{"compound": "Ag3CoAl4", "space_group": "P4/mmm", "method": "MACE-MPA-0 (machine-learned potential)", "volume [Å³/atom]": 15}
{"compound": "CoFeO(PO4)", "space_group": "Pnma", "system": "at 300 K", "method": "r2SCAN+U", "lattice thermal conductivity (a) [W/(m K)]": 2.7, "lattice thermal conductivity (b) [W/(m K)]": 5.0, "lattice thermal conductivity (c) [W/(m K)]": 3.0}
{"compound": "Ba2RhCuZn6", "space_group": "Fm-3m", "method": "r2SCAN", "colour CIELAB (L*)": 74, "colour CIELAB (a*)": 0.00, "colour CIELAB (b*)": -12, "colour CIELAB (C*)": 12}
{"compound": "hexagonal SrAl2O4 (strontium aluminate)", "space_group": "P6_3", "system": "CB electrons", "method": "r2SCAN + spin-orbit coupling", "Seebeck coefficient at 900 K (doping 1e+18 per cm³) [μV/K]": -529, "Seebeck coefficient at 900 K (doping 1e+19 per cm³) [μV/K]": -333, "Seebeck coefficient at 900 K (doping 1e+20 per cm³) [μV/K]": -152}
{"compound": "clinoenstatite (MgSiO3)", "space_group": "P21/c", "system": "electrons", "method": "r2SCAN + spin-orbit coupling", "highest power factor over relaxation time (300 K) [×10¹⁰ W/(m K² s)]": 2.8, "highest power factor over relaxation time (600 K) [×10¹⁰ W/(m K² s)]": 7.6, "highest power factor over relaxation time (900 K) [×10¹⁰ W/(m K² s)]": 14}
{"compound": "W(110) deposited on Zr-terminated CaZrO3(010)", "method": "r2SCAN+rVV10", "remark": "this method failed a lab check: a work of adhesion's change between two substrates", "work of separation [J/m²]": 1.97, "work of adhesion (at most twice the metal's surface energy) [J/m²]": 1.97, "contact angle [degrees]": 120}
{"compound": "orthorhombic CrTi2", "space_group": "Cmcm", "method": "r2SCAN", "largest spin moment within a sphere [μB]": 3.23}
{"compound": "cubic ZnCu4Hf", "space_group": "F-43m", "method": "MACE-MPA-0 (machine-learned potential)", "volume [Å³/atom]": 14}
{"compound": "monoclinic PdSr5P", "space_group": "P2_1/m", "method": "r2SCAN+rVV10", "elastic constant (C11) [GPa]": 29.7, "elastic constant (C12) [GPa]": 9.1, "elastic constant (C13) [GPa]": 11.4, "elastic constant (C22) [GPa]": 47.2, "elastic constant (C23) [GPa]": 12.4, "elastic constant (C33) [GPa]": 21.8}
{"compound": "La16RuBi11Te4", "space_group": "I4/mmm", "method": "r2SCAN+rVV10", "density [g/cm³]": 7.58, "energy above competing phases [meV/atom]": 43, "cohesive energy [eV/atom]": 4.87, "states at Fermi level [per eV per atom]": 0.45}
{"compound": "hexagonal InSc4C2As", "space_group": "P-6m2", "method": "r2SCAN", "field gradient Vzz (As) [×10²¹ V/m²]": -21.2, "field gradient's asymmetry (As)": 0.00, "quadrupole coupling size (As) [MHz]": 159, "highest NQR line (As) [MHz]": 79.6}
{"compound": "rhombohedral Y4As3", "space_group": "R-3m", "method": "r2SCAN+rVV10", "remark": "metallic, and in good metals electrons carry most of the heat", "bulk over shear modulus": 1.71, "longitudinal sound speed [km/s]": 4.73, "transverse sound speed [km/s]": 2.72, "mean sound speed [km/s]": 3.02, "Debye temperature [K]": 301, "minimum lattice thermal conductivity [W/(m K)]": 0.64}